Calculated properties

crystal; space group; method; energy of mixing from MnCoSi and MnCoGe in the Pnma structure [meV/atom]
Mn4Co4Si3Ge; Pm; PET-OMat-S (machine-learned potential); 1.876